According to r²SCAN+rVV10, Na2Pt(OH)6 in P-3 (at 300 K) has a lattice heat conductivity of 3.3 W/mK, a lattice thermal conductivity without isotope scattering of 3.3 W/mK, a lattice thermal conductivity at a crystallite size of 100 nm of 2.7 W/mK and a volumetric specific heat at constant volume of 2.69 MJ/(m³ K). At the DD-RSH-CAM level, Li on Mg's site in Sr2MgBiSb in Cmc21 shows a charge-state transition level (1−/0) referenced to the VBM of 0.03 eV and a charge-state transition level (1−/0) under the CBM of 1.22 eV.